Within r²SCAN+rVV10, Cs3Nd2ScTe6 (space group C2/m) is found to have an n-type DOS effective mass of 1.4 m₀, a conduction band effective density of states Nc at room temperature of 4.1e+19 cm⁻³, an energy separation between the two lowest conduction bands of 0.17 eV, a hole effective mass mh* of 0.54 m₀, a density of states effective mass of holes of 0.97 m₀ and an effective density of states at the valence band edge at room temperature of 2.4e+19 cm⁻³.
Within PBEsol, TbTi4N6 (space group #63) is found to have a mass density of 6.36 g/cm³, an energy relative to competing phases of -5 meV per atom and a DOS(EF) of 0.20 per eV per atom.
HgCdSTe (space group #160) was studied in r2SCAN, where its mean atomic volume equals 30 Å3/atom.
Within r²SCAN with HSE06 band edges, a nitrogen substitutional on phosphorus (N_P) in AlSiP (space group #156) (1b site at fractional coordinates 1/3, 2/3, 0.09, optimal growth conditions for forming this defect) is found to have a defect formation energy of the 0 charge state for EF at the valence band edge of 1.78 eV.
Within HSE06, K4AmO4 (space group #12) is found to have a computed min. direct gap of 1.47 eV.
MgSiPAs (space group I212121) was studied in r2SCAN, where its frequency of the lowest Γ-point optical mode (negative values denote imaginary frequencies) equals 103.7 1/cm, its average lattice thermal conductivity at room temperature equals 17.62 W m⁻¹ K⁻¹ and its mean phonon thermal conductivity κph at room temperature, excluding phonon-isotope scattering equals 17.88 W m⁻¹ K⁻¹.
Within r2SCAN, NaLiSe (space group Pnma) is found to have a convex hull distance ΔE_hull of 0.0 meV per atom, an E_coh per atom of 3.09 eV/atom and a mass density of 3.09 g/cm³.
Within r2SCAN, CaGdNi2P2 (space group #194) is found to have a mean atomic volume of 18 Å3/atom.